Calculations on Ba2Cu2Ga in R-3m with r2SCAN+rVV10 yield an optical dielectric constant (real part, 633 nm) of -2.9 and a dielectric loss factor ε″ at 633 nm wavelength of 8.9.
Calculations on GaRh2Se4 in Fd-3m with r²SCAN yield an optical dielectric constant (real part, 633 nm) of 8.8 and a dielectric loss factor ε″ at 633 nm wavelength of 12.